Crystal & Symmetry & System & Theory & Remark & Result \\
\hline
rhombohedral Bi$_{2}$S$_{3}$ & R-3m & - & HSE06+D3 & - & highest vibration at Γ, without the longitudinal shift, in HSE06 283 cm⁻¹; share of the strongest infrared line in the strength of all, in HSE06 87 %; strength of the strongest infrared line in HSE06 3863 km/mol per formula unit; strength per volume of all the infrared lines in HSE06 35.86 km/mol per Å³; frequency of the strongest infrared line in HSE06 115 cm⁻¹ \\
ScNb3O6 & P6322 & - & r²SCAN & - & theoretical band gap 1.36 eV \\
tetragonal Sc$_{2}$VPd$_{9}$ & P4/mmm & - & r²SCAN & metallic, and in good metals electrons carry most of the heat & bulk over shear modulus 2.26; longitudinal sound speed 5.17 km/s; transverse sound speed 2.73 km/s; mean sound speed 3.05 km/s; Debye temperature 366 K; minimum lattice thermal conductivity 0.96 W/(m K) \\
monoclinic Pd$_{2}$Pt$_{3}$B$_{2}$ & C2/m & - & r²SCAN & - & absorption of a small sphere in water (400 to 700 nm) 20 μm²/μm³; absorption of a small sphere in water (700 to 1350 nm) 5.4 μm²/μm³ \\
monoclinic TiV$_{47}$Ga$_{15}$BC$_{16}$ & Pm & (10-1) surface & r²SCAN & - & surface energy 2.27 J/m² \\
Cs2SeOF4 & Cmcm & - & r²SCAN & - & electrons per atom (filled shells, F 2p) 5.6; band centre from the valence band top (filled shells, F 2p) -2.29 eV \\
monoclinic Ho$_{3}$ONSe$_{2}$ & C2/m & - & r²SCAN & - & electron effective mass 0.98 electron masses \\
orthorhombic Zr$_{6}$Fe$_{2}$In & Immm & - & r²SCAN & - & electrons per atom (filled shells, Zr 4d) 3.1; band centre from the Fermi level (filled shells, Zr 4d) -1.58 eV; electrons per atom (filled shells, Fe 3d) 6.8; band centre from the Fermi level (filled shells, Fe 3d) -2.23 eV; electrons per atom (filled shells, In 5s) 1.2; band centre from the Fermi level (filled shells, In 5s) -6.19 eV \\